Calculated properties

CuCo₂SiO₅ [C2/m]
functional: r2SCAN+U
cell volume: 416.9 Å³
number of formula units Z: 4

Y₂Bi₁₂HfRuO₂₄ [R3̄]
functional: r2SCAN meta-GGA
cell volume (hexagonal axes, 120 atoms): 2029 Å³

Hf₂GaSb₃ [P4̄m2]
functional: DFT-LDA
cell volume: 127.1 Å³
number of atoms in the cell: 6

Sr₂ErPaS₆ [P2₁/c]
functional: r2SCAN+rVV10
cell volume: 511.4 Å³
number of formula units Z: 2

Zr(IO₃)₄ [P4/n]
functional: r2SCAN+rVV10
cell volume (Z = 2): 516.1 Å³

MgCdSe₂ [R3m]
functional: DFT (PBEsol)
cell volume (hexagonal axes): 325.6 Å³
number of formula units Z: 3

InTaOBr2Cl2 [C2]
functional: r2SCAN+rVV10
cell volume (Z = 2): 351.3 Å³

HgUO₂(TeO₃)₂ [C2/m]
functional: r2SCAN+rVV10
cell volume: 377.0 Å³
number of formula units Z: 2

Li2PdH4 [Cmce]
functional: r2SCAN+rVV10
cell volume (Z = 4): 250.9 Å³
volume per atom: 8.960 Å³

Ba20Er9NbO36 [P-3]
functional: r2SCAN meta-GGA
cell volume: 1179 Å³
number of atoms in the cell: 66

BaIn2Sb2 [R-3m]
functional: r2SCAN+rVV10
cell volume (hexagonal axes, Z = 3): 529.7 Å³

Cu₃AlGeS₅ [P2₁]
functional: r2SCAN meta-GGA
cell volume (20 atoms): 367.0 Å³
volume per atom: 18.35 Å³

MgCdPt₄Ga₂ [Cmmm]
functional: rev-vdW-DF2
cell volume: 250.0 Å³
number of formula units Z: 2

Ba2LaTaO6 [P21/c]
functional: r2SCAN meta-GGA
cell volume (20 atoms): 323.8 Å³

BeWO₄ [P6₃mc]
functional: HSE06 hybrid DFT
cell volume (Z = 2): 236.9 Å³
volume per atom: 19.74 Å³

ZrNbO₄ [P4/mmm]
functional: DFT (PBE)
cell volume: 64.72 Å³
number of formula units Z: 1

Cs₂Te₃ [Cmc2₁]
functional: DFT (PBEsol)
cell volume (Z = 4): 851.9 Å³

NbTc₂Ge [P6₃/mmc]
functional: r2SCAN meta-GGA
cell volume (8 atoms): 129.2 Å³

MgAg₅ [F4̄3m]
functional: r2SCAN-L
cell volume (24 atoms): 461.2 Å³

VRuPd₂ [P4/mmm]
functional: r2SCAN meta-GGA
cell volume: 112.6 Å³
number of formula units Z: 2

Ca₂CuCl₅ [P1̄]
functional: r2SCAN+rVV10
cell volume (16 atoms): 399.8 Å³

CsTlSr2TiNb2O10 [Cc]
functional: r2SCAN meta-GGA
cell volume: 1020 Å³
number of atoms in the cell: 68

GeSnO4 [P21/c]
functional: DFT (PBE)
cell volume: 133.3 Å³
number of formula units Z: 2

Hf4RhGa [I422]
functional: r2SCAN meta-GGA
cell volume (Z = 2): 231.0 Å³